Computed values

When (NH4)2PO3F·H2O (P21/c) is calculated with r2SCAN+rVV10, the E above hull is 11 meV per atom, the cohesive energy of the solid is 3.88 eV/atom and the density is 1.60 g/cc.
When Fr<sub>2</sub>LiSbAt<sub>6</sub> (Fm-3m) is calculated with r2SCAN+rVV10, the E above hull is 35 meV per atom, the density is 6.69 g/cc and the spin-orbit-corrected formation energy per atom is -0.847 eV/atom.
We ran r2SCAN+U on Mn<sub>2</sub>O(PO<sub>4</sub>) (Pnma) and found that its E above hull is 1 meV per atom and its density is 3.87 g/cc.
When BaAgBiSe<sub>3</sub> (P2<sub>1</sub>/m) is calculated with r2SCAN+rVV10, the E above hull is 8 meV per atom, the cohesive energy of the solid is 3.71 eV/atom, the density is 6.69 g/cc and the spin-orbit-corrected formation energy per atom is -0.984 eV/atom.
Measurements on V4O9 (orthorhombic, Pnma) find a density of 3.77 g/cm³ (X-ray density). When V<sub>4</sub>O<sub>9</sub> (C2/m) is calculated with r2SCAN+U, the E above hull is 1 meV per atom and the density is 3.29 g/cc.
When AgGeO<sub>3</sub> (Pmma) is calculated with r2SCAN+rVV10, the E above hull is 145 meV per atom, the cohesive energy of the solid is 4.23 eV/atom and the density is 5.94 g/cc.
We ran r²SCAN on Sr2Cu(PO4)2 (C2/m) and found that its E above hull is 0.0 meV per atom, its cohesive energy of the solid is 5.53 eV/atom and its density is 3.85 g/cc.
We ran r2SCAN+rVV10 on C<sub>9</sub>H<sub>10</sub>AgNO<sub>3</sub> (P2<sub>1</sub>) and found that its E above hull is 184 meV per atom, its cohesive energy of the solid is 4.85 eV/atom and its density is 2.12 g/cc.
We ran r²SCAN on K<sub>3</sub>HgZn<sub>2</sub>F<sub>9</sub> (P-3m1) and found that its E above hull is 21 meV per atom, its cohesive energy of the solid is 3.52 eV/atom, its density is 4.64 g/cc and its spin-orbit-corrected formation energy per atom is -2.592 eV/atom.
We ran r2SCAN+rVV10 on Rb3Tl3GeI8 (R-3m) and found that its E above hull is 47 meV per atom, its cohesive energy of the solid is 2.68 eV/atom, its density is 4.62 g/cc and its spin-orbit-corrected formation energy per atom is -0.953 eV/atom.
When K<sub>2</sub>PtPu<sub>3</sub>O<sub>12</sub> (P1) is calculated with r²SCAN, the E above hull is 100 meV per atom, the cohesive energy of the solid is 5.06 eV/atom, the density is 6.12 g/cc and the spin-orbit-corrected formation energy per atom is -2.297 eV/atom.
When K2ZnZr2F12·6H2O (P21/c) is calculated with r²SCAN, the E above hull is 0.0 meV per atom, the cohesive energy of the solid is 4.31 eV/atom and the density is 2.84 g/cc.
When Ba<sub>2</sub>BiCoO<sub>6</sub> (I4/mmm) is calculated with r2SCAN+U, the E above hull is 15 meV per atom, the density is 7.50 g/cc and the spin-orbit-corrected formation energy per atom is -1.959 eV/atom.
When Sr<sub>2</sub>MnGaS<sub>5</sub> (P1) is calculated with r²SCAN, the E above hull is 53 meV per atom, the cohesive energy of the solid is 4.27 eV/atom and the density is 3.77 g/cc.
When C<sub>18</sub>H<sub>20</sub>CuN<sub>6</sub>O<sub>10</sub> (P-1) is calculated with r2SCAN+rVV10, the E above hull is 226 meV per atom, the cohesive energy of the solid is 4.89 eV/atom and the density is 1.74 g/cc.
When C<sub>9</sub>H<sub>14</sub>CdN<sub>3</sub>NaO<sub>10</sub> (P-1) is calculated with r2SCAN+rVV10, the E above hull is 99 meV per atom, the cohesive energy of the solid is 4.67 eV/atom and the density is 2.21 g/cc.
As measured, IrSbSe (pyrite type, P213) has a density of 11.04 g/cm³ (298 K, ordered, X-ray density). When IrSbSe (P2<sub>1</sub>/c) is calculated with r²SCAN, the E above hull is 21 meV per atom, the cohesive energy of the solid is 4.59 eV/atom, the density is 10.42 g/cc and the spin-orbit-corrected formation energy per atom is -0.515 eV/atom.
We ran r2SCAN+rVV10 on Cs<sub>2</sub>IrOCl<sub>5</sub> (Cmcm) and found that its E above hull is 34 meV per atom, its cohesive energy of the solid is 3.54 eV/atom, its density is 4.39 g/cc and its spin-orbit-corrected formation energy per atom is -1.482 eV/atom.
We ran r2SCAN+rVV10 on RbLiGa<sub>2</sub>Cl<sub>8</sub> (R-3) and found that its E above hull is 0.0 meV per atom, its cohesive energy of the solid is 3.32 eV/atom and its density is 2.86 g/cc.
When K<sub>5</sub>GaO<sub>4</sub> (Pmmn) is calculated with r²SCAN, the E above hull is 56 meV per atom, the cohesive energy of the solid is 3.41 eV/atom and the density is 2.81 g/cc.
When C<sub>14</sub>H<sub>10</sub>N<sub>4</sub> (P2<sub>1</sub>/c) is calculated with r2SCAN+rVV10, the E above hull is 277 meV per atom, the cohesive energy of the solid is 5.27 eV/atom and the density is 1.43 g/cc.
When Zn2TeSe (P-4m2) is calculated with r2SCAN+rVV10, the E above hull is 25 meV per atom, the cohesive energy of the solid is 2.80 eV/atom, the density is 5.56 g/cc and the spin-orbit-corrected formation energy per atom is -0.651 eV/atom.
When KLiPO<sub>3</sub>F·H<sub>2</sub>O (P2<sub>1</sub>/c) is calculated with r²SCAN, the E above hull is 36 meV per atom, the cohesive energy of the solid is 4.44 eV/atom and the density is 2.29 g/cc.
We ran r2SCAN+rVV10 on Bi<sub>2</sub>Se<sub>2</sub>Cl<sub>7</sub> (P4/n) and found that its E above hull is 0.0 meV per atom, its cohesive energy of the solid is 2.75 eV/atom, its density is 4.77 g/cc and its spin-orbit-corrected formation energy per atom is -0.884 eV/atom.
We ran r²SCAN on BaAlSiH (P3m1) and found that its E above hull is 0.0 meV per atom, its cohesive energy of the solid is 3.70 eV/atom and its density is 3.78 g/cc.
When BaZnTi2O6 (No. 15) is calculated with r²SCAN, the E above hull is 78 meV per atom, the cohesive energy of the solid is 5.96 eV/atom and the density is 4.25 g/cc.
When GaSnBr<sub>3</sub> (R3c) is calculated with r2SCAN+rVV10, the E above hull is 101 meV per atom, the cohesive energy of the solid is 2.84 eV/atom, the density is 4.30 g/cc and the spin-orbit-corrected formation energy per atom is -0.644 eV/atom.
We ran r2SCAN+rVV10 on C<sub>3</sub>H<sub>12</sub>N<sub>12</sub>O<sub>2</sub> (P-1) and found that its E above hull is 370 meV per atom, its cohesive energy of the solid is 3.97 eV/atom and its density is 1.66 g/cc.
We ran r2SCAN+U on Co<sub>3</sub>Sb(PO<sub>4</sub>)<sub>4</sub> (Pm) and found that its E above hull is 78 meV per atom, its density is 4.09 g/cc and its spin-orbit-corrected formation energy per atom is -1.983 eV/atom.
Measurements on Li8ZrO6 (R-3) find a density of 2.99 g/cm³. We ran r²SCAN on Li<sub>8</sub>ZrO<sub>6</sub> (R-3) and found that its E above hull is 0.0 meV per atom, its cohesive energy of the solid is 4.74 eV/atom and its density is 3.04 g/cc.
When C<sub>6</sub>H<sub>13</sub>NO<sub>4</sub> (P2/c) is calculated with r2SCAN+rVV10, the E above hull is 154 meV per atom, the cohesive energy of the solid is 4.34 eV/atom and the density is 1.30 g/cc.
When CaAl<sub>2</sub>Sb<sub>2</sub>O<sub>7</sub> (R32) is calculated with r²SCAN, the E above hull is 54 meV per atom, the cohesive energy of the solid is 5.36 eV/atom, the density is 4.10 g/cc and the spin-orbit-corrected formation energy per atom is -2.501 eV/atom.